Calculated properties

1. CaAl2Se2S2 (Cccm): DFT-r2SCAN cell volume V 664.7 Å³, number of formula units Z 4
2. Zn2SeS (P3m1): DFT-PBE cell volume V 175.2 Å³, number of formula units Z 2
3. In3P2Sb (P3m1): DFT-PBE cell volume V 179.6 Å³, number of formula units Z 1
4. W7Zn (Im-3m): DFT-r2SCAN cell volume V (16 atoms) 250.2 Å³
5. GaAg3 (Pm-3m): DFT-PBEsol cell volume V 65.58 Å³, number of formula units Z 1
6. CaIrO4 (P2/c): DFT-r2SCAN cell volume V 153.6 Å³, number of atoms in the cell 12
7. Cs2LiAlH6 (Fm-3m): DFT-HSE06 cell volume V (Z = 4) 598.7 Å³
8. HfZrTi2Pd4Cu4Ga4 (I-42m): DFT-r2SCAN cell volume V 476.1 Å³, number of formula units Z 2, volume per atom 14.88 Å³
9. Rb2Sn2AsBi (P3m1): DFT-HSE06 cell volume V 224.5 Å³, number of atoms in the cell 6, volume per atom 37.42 Å³
10. ScTiAuGa (P4mm): DFT (LDA) cell volume V 65.96 Å³, number of atoms in the cell 4
11. ZnSiSbP (I212121): DFT-HSE06 cell volume V (16 atoms) 368.4 Å³, volume per atom 23.03 Å³
12. TaNbC2 (R-3m): PET-OMat-S (machine-learned potential) cell volume V (hexagonal axes) 136.0 Å³, number of atoms in the cell 12
13. ZrSnO4 (C2/m): DFT-HSE06 cell volume V (24 atoms) 345.0 Å³, volume per atom 14.38 Å³
14. CaAg (Pm-3m): DFT-PBEsol cell volume V 48.39 Å³, number of atoms in the cell 2, volume per atom 24.20 Å³
15. SrBaZr2O6 (P4/mmm): MACE-MPA-0 (machine-learned potential) cell volume V 150.9 Å³, number of formula units Z 1
16. Ba2TiNbS6 (P-3m1): MACE-MPA-0 (machine-learned potential) cell volume V (10 atoms) 237.3 Å³
17. RuCoNi2 (F-43m): AM05 cell volume V (16 atoms) 181.0 Å³, volume per atom 11.31 Å³
18. Ti2O3 (Immm): DFT-r2SCAN cell volume V 104.9 Å³, number of atoms in the cell 10
19. magnetite (Fe3O4) (Fd-3m): HSE06+D3 (remark: D3 may have made this false) cell volume V 585.8 Å³, number of formula units Z 8
20. TiRhCuGa (F-43m): MACE-MPA-0 (machine-learned potential) cell volume V 227.5 Å³, number of formula units Z 4, volume per atom 14.22 Å³
21. Lu2ZrIn (P4/mmm): HISS cell volume V (4 atoms) 103.5 Å³, volume per atom 25.88 Å³
22. Y2SSe2 (P-6m2): MACE-MPA-0 (machine-learned potential) cell volume V (5 atoms) 151.9 Å³
23. MnCr2Se4 (P-1): DFT-r2SCAN (remark: doubtful) cell volume V 142.3 Å³, number of atoms in the cell 7
24. C14 HfOs2: DFT-r2SCAN cell volume V 197.8 Å³, number of atoms in the cell 12, volume per atom 16.48 Å³
25. Au3SbSe2S2 (C2): r2SCAN+rVV10 cell volume V (16 atoms) 393.6 Å³
26. Pb2TiNbO6 (P4/mmm): DFT (LDA) cell volume V 122.6 Å³, number of formula units Z 1
27. LaGe4C4 (P-6m2): N12 cell volume V 174.6 Å³, number of atoms in the cell 9, volume per atom 19.40 Å³
28. Ti2TaCo3 (Cm): EAM (force field) cell volume V (24 atoms) 339.1 Å³, volume per atom 14.13 Å³
29. SmMoO4 (I4_1/amd): DFT-PBEsol cell volume V (24 atoms) 371.5 Å³, volume per atom 15.48 Å³
30. LiSbS2 (C2/c): DFT-PBEsol cell volume V (16 atoms) 316.4 Å³
31. Cd3NiO4 (I4mm): rVV10 cell volume V 206.7 Å³, number of formula units Z 2, volume per atom 12.92 Å³
32. Hf5RhCo4 (P4/mmm): DFT-r2SCAN cell volume V (10 atoms) 155.8 Å³